Computed values

Q: What does r2SCAN + SOC give for holes in Ba2LaZn2TaO8 (P4/mmm) (remark: The undoped crystal's own electrons and holes change the coefficient by 10 μV/K or more up to 10¹⁸ per cm³ at 300 K, up to 10¹⁹ at 600 K and up to 10²⁰ at 900 K, and the second set's often at heavier doping and lower temperature too. Those values, of which some even have their sign reversed, hang on the gap, and on giving electrons and holes the same relaxation time. r2SCAN usually makes a gap too narrow. HSE06 gives these bands a gap of 1.27 eV)?
A: The maximum S²σ/τ at 300 K is 7.6 ×10¹⁰ W/(m K² s), the maximum S²σ/τ at 600 K is 18 ×10¹⁰ W/(m K² s) and the maximum S²σ/τ at 900 K is 27 ×10¹⁰ W/(m K² s).

Q: What does HSE06 + SOC give for electrons in LiSrBS3 (Pnma)?
A: The maximum S²σ/τ at 300 K is 4.7 ×10¹⁰ W/(m K² s) and the maximum S²σ/τ at 900 K is 23 ×10¹⁰ W/(m K² s).

Task: estimate the r2SCAN + SOC result for holes in pseudobrookite-type O5Sc2Ti.
Answer: maximum S²σ/τ at 300 K 12 ×10¹⁰ W/(m K² s), maximum S²σ/τ at 600 K 28 ×10¹⁰ W/(m K² s) and maximum S²σ/τ at 900 K 38 ×10¹⁰ W/(m K² s)

Task: estimate the HSE06 + SOC result for CB electrons in BeSe2Zn (Pmn21).
Answer: maximum S²σ/τ at 300 K 23 ×10¹⁰ W/(m K² s), maximum S²σ/τ at 600 K 63 ×10¹⁰ W/(m K² s) and maximum S²σ/τ at 900 K 110 ×10¹⁰ W/(m K² s)

Task: estimate the r2SCAN + SOC result for holes in Nb3Cr3C (Fd-3m) (remark: The undoped crystal's own electrons and holes change the coefficient by 10 μV/K or more up to 10²¹ per cm³ at 300 K, up to 10²¹ at 600 K and up to 10²¹ at 900 K, and the second set's often at heavier doping and lower temperature too. Those values, of which some even have their sign reversed, hang on the overlap, and on giving electrons and holes the same relaxation time. r2SCAN can close a real gap. HSE06 gives these bands no gap).
Answer: maximum S²σ/τ at 300 K 1.1 ×10¹⁰ W/(m K² s) and maximum S²σ/τ at 600 K 0.20 ×10¹⁰ W/(m K² s)

Q: What does HSE06 + SOC give for holes in Ag2KPS4 (I-42m)?
A: The maximum S²σ/τ at 300 K is 9.9 ×10¹⁰ W/(m K² s), the maximum S²σ/τ at 600 K is 26 ×10¹⁰ W/(m K² s) and the maximum S²σ/τ at 900 K is 40 ×10¹⁰ W/(m K² s).

Task: estimate the HSE06 result for CB electrons in CuNdO8W2 (P-1).
Answer: maximum S²σ/τ at 300 K 8.4 ×10¹⁰ W/(m K² s), maximum S²σ/τ at 600 K 19 ×10¹⁰ W/(m K² s) and maximum S²σ/τ at 900 K 26 ×10¹⁰ W/(m K² s)

Task: estimate the r2SCAN + SOC result for CB electrons in Se5Ti (Cmcm) (remark: The undoped crystal's own electrons and holes change the coefficient by 10 μV/K or more up to 10¹⁹ per cm³ at 300 K, up to 10²⁰ at 600 K and up to 10²⁰ at 900 K, and the second set's often at heavier doping and lower temperature too. Those values hang on the gap, and on giving electrons and holes the same relaxation time. r2SCAN usually makes a gap too narrow).
Answer: maximum S²σ/τ at 300 K 36 ×10¹⁰ W/(m K² s), maximum S²σ/τ at 600 K 69 ×10¹⁰ W/(m K² s) and maximum S²σ/τ at 900 K 94 ×10¹⁰ W/(m K² s)

Q: What does HSE06 + SOC give for electrons in Ba3SrGe2O8 (P-3m1)?
A: The maximum S²σ/τ at 300 K is 2.6 ×10¹⁰ W/(m K² s), the maximum S²σ/τ at 600 K is 7.1 ×10¹⁰ W/(m K² s) and the maximum S²σ/τ at 900 K is 13 ×10¹⁰ W/(m K² s).

Q: What does r2SCAN + SOC give for holes in Bi2Ca2Se5 (P-3m1) (remark: The undoped crystal's own electrons and holes change the coefficient by 10 μV/K or more up to 10¹⁸ per cm³ at 600 K and up to 10¹⁹ at 900 K, and the second set's often at heavier doping and lower temperature too. Those values, of which some even have their sign reversed, hang on the gap, and on giving electrons and holes the same relaxation time. r2SCAN usually makes a gap too narrow. HSE06 gives these bands a gap of 0.72 eV)?
A: The maximum S²σ/τ at 300 K is 2.5 ×10¹⁰ W/(m K² s) and the maximum S²σ/τ at 600 K is 4.7 ×10¹⁰ W/(m K² s).

Task: estimate the HSE06 + SOC result for holes in AlCCl4CuO (P-1) (remark: The holes are so heavy that they may hop rather than move in bands, which the calculation assumes).
Answer: maximum S²σ/τ at 300 K 4.1 ×10¹⁰ W/(m K² s), maximum S²σ/τ at 600 K 4.2 ×10¹⁰ W/(m K² s) and maximum S²σ/τ at 900 K 4.1 ×10¹⁰ W/(m K² s)

Q: What does r2SCAN + SOC give for electrons in Ag2AlBS4 (I-4)?
A: The maximum S²σ/τ at 300 K is 6.0 ×10¹⁰ W/(m K² s), the maximum S²σ/τ at 600 K is 27 ×10¹⁰ W/(m K² s) and the maximum S²σ/τ at 900 K is 50 ×10¹⁰ W/(m K² s).

Task: estimate the HSE06 + SOC result for CB electrons in BaF7P (P-1).
Answer: maximum S²σ/τ at 300 K 3.2 ×10¹⁰ W/(m K² s), maximum S²σ/τ at 600 K 8.9 ×10¹⁰ W/(m K² s) and maximum S²σ/τ at 900 K 16 ×10¹⁰ W/(m K² s)

Task: estimate the r2SCAN + SOC result for holes in Sr2Ca2Bi2O (I4/mmm) (remark: The undoped crystal's own electrons and holes change the coefficient by 10 μV/K or more up to 10¹⁸ per cm³ at 900 K, and the second set's often at heavier doping and lower temperature too. Those values hang on the gap, and on giving electrons and holes the same relaxation time. r2SCAN usually makes a gap too narrow. HSE06 gives these bands a gap of 0.75 eV).
Answer: maximum PF/τ at 300 K with a Seebeck coefficient of at least 100 μV/K in magnitude 5.0 ×10¹⁰ W/(m K² s)

Q: What does HSE06 + SOC give for holes in alpha-bismuth oxide?
A: The maximum S²σ/τ at 300 K is 8.0 ×10¹⁰ W/(m K² s), the maximum S²σ/τ at 600 K is 20 ×10¹⁰ W/(m K² s) and the maximum S²σ/τ at 900 K is 28 ×10¹⁰ W/(m K² s).

Q: What does r2SCAN + SOC give for holes in GdFeO3-type BiO3Rh (remark: The undoped crystal's own electrons and holes change the coefficient by 10 μV/K or more up to 10¹⁹ per cm³ at 600 K and up to 10²⁰ at 900 K, and the second set's often at heavier doping and lower temperature too. Those values, of which some even have their sign reversed, hang on the gap, and on giving electrons and holes the same relaxation time. r2SCAN usually makes a gap too narrow. HSE06 gives these bands a gap of 1.65 eV)?
A: The maximum S²σ/τ at 300 K is 20 ×10¹⁰ W/(m K² s), the maximum S²σ/τ at 600 K is 38 ×10¹⁰ W/(m K² s) and the maximum S²σ/τ at 900 K is 45 ×10¹⁰ W/(m K² s).